Calculated properties

PBEsol gives AuCu₂SbS₄ (I-42m) (uniaxial [001] strain of +2%, laterally clamped) a lowest optical-branch frequency at the BZ center (negative for an imaginary mode) of 16.20 cm^-1. PBEsol predicts that SrBaO₂ (I4₁/amd) has a lowest optical-branch frequency at the BZ center (negative for an imaginary mode) of 85.70 cm^-1. HSE06 predicts that TiMnCoSn (F-43m) (ε_biax = +3% in the (001) plane, all other strains zero) has a lowest optical-branch frequency at the BZ center (negative for an imaginary mode) of 203.8 cm^-1. PBEsol predicts that Hg2MgSSe2 (P-3m1) has a lowest optical-branch frequency at the BZ center (negative for an imaginary mode) of -75.96 cm^-1.